{"compound": "Cd₃BeTe₄", "space_group": "#121", "system": "native Te interstitial (Teᵢ)", "method": "r2SCAN+rVV10 with HSE06 band edges", "unpaired-spin count for q = +1": 1, "unpaired-spin count for q = 0": 0.00}
{"compound": "HfTiO4", "space_group": "P2/c", "system": "Ti vacancy", "method": "r2SCAN with HSE06 band edges", "unpaired-spin count for q = +4": 2, "unpaired-spin count for q = +2": 0.00, "unpaired-spin count for q = +1": 1, "unpaired-spin count for q = 0": 0.00, "unpaired-spin count for q = -4": 0.00}
{"compound": "Cs3Y(PO4)2", "space_group": "P21", "system": "Zr on Y's site, site 2a at 0.16 0.15 0.66", "method": "r2SCAN with HSE06 band edges", "unpaired-spin count for q = +1": 0.00, "unpaired-spin count for q = 0": 1, "unpaired-spin count for q = -1": 2}
{"compound": "Al₁₁O₁₅N", "space_group": "#1", "system": "antisite Al on the N sublattice (Al_N)", "method": "r2SCAN with HSE06 band edges", "unpaired-spin count for q = +4": 0.00, "unpaired-spin count for q = +3": 1, "unpaired-spin count for q = +1": 1, "unpaired-spin count for q = 0": 0.00, "unpaired-spin count for q = -1": 1}
{"compound": "La₂W₂O₉", "space_group": "#2", "system": "O-site Cl (Cl_O), site 2i at 0.23 0.82 0.09", "method": "r2SCAN with HSE06 band edges", "remark": "further charges may be stable", "unpaired-spin count for q = +1": 0.00, "unpaired-spin count for q = 0": 1}
{"compound": "In2TeO6", "space_group": "P321", "system": "Cr on In's site, site 3f at 0.71 0 0.5", "method": "r2SCAN with HSE06 band edges", "remark": "further charges may be stable", "unpaired-spin count for q = +2": 1, "unpaired-spin count for q = +1": 2, "unpaired-spin count for q = 0": 3}
{"compound": "Be₂SnSiAs₄", "space_group": "#82", "system": "Sn-site Eu (Eu_Sn)", "method": "r2SCAN with HSE06 band edges", "unpaired-spin count for q = +1": 6, "unpaired-spin count for q = -1": 6, "unpaired-spin count for q = -2": 7}
{"compound": "CuHg₂AlS₄", "space_group": "#82", "system": "Hg-site vacancy (V_Hg), site 2c at 0 0.5 0.25", "method": "r2SCAN with HSE06 band edges", "unpaired-spin count for q = 0": 0.00, "unpaired-spin count for q = -1": 1, "unpaired-spin count for q = -2": 0.00}
{"compound": "potassium triniobate", "space_group": "#63", "system": "K-site vacancy (V_K)", "method": "r2SCAN with HSE06 band edges", "remark": "further charges may be stable", "unpaired-spin count for q = +1": 0.00, "unpaired-spin count for q = 0": 1, "unpaired-spin count for q = -1": 0.00}
{"compound": "YAl₇N₈", "space_group": "#8", "system": "antisite Al on the N sublattice (Al_N), site 2a at 0.7 0 0.01", "method": "r2SCAN with HSE06 band edges", "unpaired-spin count for q = +4": 0.00, "unpaired-spin count for q = +2": 0.00, "unpaired-spin count for q = +1": 3, "unpaired-spin count for q = 0": 2, "unpaired-spin count for q = -1": 1, "unpaired-spin count for q = -2": 0.00}
{"compound": "pseudobrookite-type magnesium dititanate", "system": "O-site vacancy (V_O), site 8f at 0 0.05 0.11", "method": "r2SCAN with HSE06 band edges", "remark": "further charges may be stable", "unpaired-spin count for q = +2": 0.00, "unpaired-spin count for q = +1": 1, "unpaired-spin count for q = 0": 0.00}
{"compound": "MgO", "space_group": "Fm-3m", "system": "Sc on Mg's site", "method": "r2SCAN with HSE06 band edges", "remark": "further charges may be stable", "unpaired-spin count for q = +1": 0.00, "unpaired-spin count for q = 0": 1}
{"compound": "CaIrO3-type magnesium metagermanate", "system": "interstitial H (Hᵢ)", "method": "r2SCAN with HSE06 band edges", "remark": "further charges may be stable", "unpaired-spin count for q = +1": 0.00, "unpaired-spin count for q = 0": 1}
{"compound": "Ag₂BeSiSe₄", "space_group": "#82", "system": "antisite Si on the Se sublattice (Si_Se)", "method": "r2SCAN with HSE06 band edges", "remark": "further charges may be stable", "unpaired-spin count for q = +1": 1, "unpaired-spin count for q = 0": 0.00, "unpaired-spin count for q = -1": 1, "unpaired-spin count for q = -2": 0.00}
{"compound": "K₃Na₂SnP₃", "space_group": "#64", "system": "antisite Na on the Sn sublattice (Na_Sn)", "method": "r2SCAN+rVV10 with HSE06 band edges", "remark": "further charges may be stable", "unpaired-spin count for q = +2": 1, "unpaired-spin count for q = +1": 0.00, "unpaired-spin count for q = -1": 2, "unpaired-spin count for q = -2": 1, "unpaired-spin count for q = -3": 0.00}
{"compound": "Sr₆ScAl(BO₃)₆", "space_group": "#148", "system": "Sr-site La (La_Sr)", "method": "r2SCAN with HSE06 band edges", "remark": "further charges may be stable", "unpaired-spin count for q = +1": 0.00, "unpaired-spin count for q = 0": 1, "unpaired-spin count for q = -1": 0.00, "unpaired-spin count for q = -3": 0.00}
{"compound": "beta-dipotassium carbonate", "system": "interstitial Li (Liᵢ)", "method": "r2SCAN with HSE06 band edges", "remark": "further charges may be stable", "unpaired-spin count for q = +1": 0.00, "unpaired-spin count for q = 0": 1}
{"compound": "Sr₄BiI₅", "space_group": "#12", "system": "Sr-site vacancy (V_Sr), site 4i at 0.17 0 0.11", "method": "r2SCAN+rVV10 with HSE06 band edges", "remark": "further charges may be stable", "unpaired-spin count for q = -1": 1, "unpaired-spin count for q = -2": 0.00}
{"compound": "monoclinic zirconium dioxide", "space_group": "#14", "system": "interstitial Ni (Niᵢ)", "method": "r2SCAN with HSE06 band edges", "remark": "further charges may be stable", "unpaired-spin count for q = +3": 1, "unpaired-spin count for q = +2": 0.00, "unpaired-spin count for q = +1": 1, "unpaired-spin count for q = 0": 0.00}
{"compound": "β-magnesium molybdate", "space_group": "#12", "system": "O-site N (N_O), site 4i at 0.14 0 0.04", "method": "r2SCAN with HSE06 band edges", "unpaired-spin count for q = +1": 2, "unpaired-spin count for q = 0": 1, "unpaired-spin count for q = -1": 0.00}
{"compound": "Ba4In2Te2Se5", "space_group": "P4/mbm", "system": "N on Te's site", "method": "r2SCAN+rVV10 with HSE06 band edges", "unpaired-spin count for q = +1": 0.00, "unpaired-spin count for q = 0": 1, "unpaired-spin count for q = -1": 0.00}
{"compound": "CuAlSnSe4", "space_group": "I-4", "system": "Sb on Sn's site", "method": "r2SCAN+rVV10 with HSE06 band edges", "unpaired-spin count for q = +1": 0.00, "unpaired-spin count for q = 0": 1, "unpaired-spin count for q = -1": 0.00}
{"compound": "LaYZn₂As₂O₂", "space_group": "#99", "system": "La-site Zr (Zr_La)", "method": "r2SCAN with HSE06 band edges", "unpaired-spin count for q = +1": 0.00, "unpaired-spin count for q = 0": 1}
{"compound": "KBH4", "space_group": "P42/nmc", "system": "Ca on K's site", "method": "r2SCAN with HSE06 band edges", "remark": "further charges may be stable", "unpaired-spin count for q = +1": 0.00, "unpaired-spin count for q = 0": 1}